Calculations on CuOTl in P2$_{1}$/m with r²SCAN+U yield a volume of the conventional unit cell (Z = 2) of 116.8 Å³.
With LDA, we obtain for NiPt$_{2}$Zn in C2/m a conventional cell volume of 106.2 Å³ and a number of atoms in the cell of 8.